formula	space group	method	remark	result
Fe2Cu2Al3	Cmmm	r²SCAN	-	energy above hull 46 meV/atom; cohesive energy 4.18 eV/atom; states at Fermi level 0.27 per eV per atom; unenhanced Sommerfeld coefficient 4.41 mJ/(mol K²); density 5.92 g/cm³
Ti2CSi	Imm2	PBEsol+DMFT	-	electronic heat capacity coefficient γ 11.772 mJ/(mol K²)
amorphous Zr78La22 oxide	-	r2SCAN+rVV10	a learned potential made the glass	vibrational entropy at 300 K 2.44 k_B per atom; zero-point energy 64.2 meV/atom
AgCu5S4	Pmmn	r²SCAN	-	energy above hull 61 meV/atom; cohesive energy 3.61 eV/atom; states at Fermi level 0.43 per eV per atom; unenhanced Sommerfeld coefficient 10.1 mJ/(mol K²); density 5.24 g/cm³
Sc6IrCo5	Cmmm	PBEsol+DMFT	-	electronic heat capacity coefficient γ 20.92 mJ/(mol K²)
VFeMnGeN	Fmmm	PBEsol+DMFT	-	electronic heat capacity coefficient γ 30.730 mJ/(mol K²)
LiErW2O8	P2/c	r²SCAN	-	vibrational entropy (50 K) 23 J/(mol K); vibrational entropy (100 K) 68 J/(mol K); vibrational entropy (200 K) 162 J/(mol K); vibrational entropy (298 K) 241 J/(mol K); vibrational entropy (600 K) 416 J/(mol K); vibrational entropy (1000 K) 560 J/(mol K)
chalcopyrite CuInS2	I-42d	r²SCAN	-	mean linear thermal expansion coefficient at 300 K 8.118 10⁻⁶/K; mean Grüneisen parameter at 300 K 1.008; heat capacity at constant pressure at 300 K 92.24 J/(mol K); entropy at 298.15 K 133.32 J/(mol K)